Calculated properties

Task: estimate the r2SCAN result for cubic Fe₃Ni₂₄Si₅ in Pm3̄m.
Answer: shear modulus 106 GPa and Young's modulus 276 GPa